Simulation summary

Formula & Symmetry & Theory & Remark & Result \\
\hline
MnP-type chromium arsenide & - & PBE+U & - & magnetic moment 3.1 μB/formula unit \\
AgGaSeS & Cc & DFT (r2SCAN) & - & net moment per formula unit 0.00 μB \\
Ac2TeSe2 & I-42d & DFT (r2SCAN) & - & total spin moment 0.00 μB/formula unit \\
MnFe₃Pt₂Pd₂ & Pmmm, no. 47 & DFT-PBEsol & another spin order may be lower & magnetic moment 13.49 μB/formula unit \\
MnVO3 & P-1 & r²SCAN+rVV10 & - & net magnetic moment per formula unit 0.00 μB \\
RhBi2 & P31m & DFT (r2SCAN) & - & total magnetic moment per formula unit 0.00 μB \\
Al₂(CN₂)I₄ & C2/m, no. 12 & r²SCAN+D4 & - & magnetic moment per formula unit 0.00 μB \\
Mn₂Pt₅Ge & Cmmm, no. 65 & DFT (r2SCAN) & - & total magnetic moment 0.00 μB per formula unit \\
Ba₂SiO₃S & Cmc2₁, no. 36 & DFT-PBE & - & total spin moment 0.00 μB per formula unit \\
Ti2NbC3 & Pnma & DFT (r2SCAN) & - & total magnetic moment 0.00 μB/formula unit \\
layered lithium iron(III) oxide & R3̄m, no. 166 & r²SCAN+U & - & net moment 0.00 μB per formula unit \\
Cd₂Mn₃O₈ & C2/m, no. 12 & DFT (r2SCAN) & - & magnetic moment per formula unit 0.00 μB \\
VReFe₄ & F4̄3m, no. 216 & optB88-vdW & doubtful; another spin order may be lower & net moment 5.59 μB per formula unit \\
AcCdSnH & P3m1 & r²SCAN+rVV10 & - & magnetic moment per formula unit 0.00 μB \\
K₃CeNp₂O₉ & Cm, no. 8 & DFT (r2SCAN) & - & net moment 1.00 μB per formula unit \\
L10 iron palladium & P4/mmm, no. 123 & DFT-PBEsol & - & total spin moment 3.22 μB per formula unit \\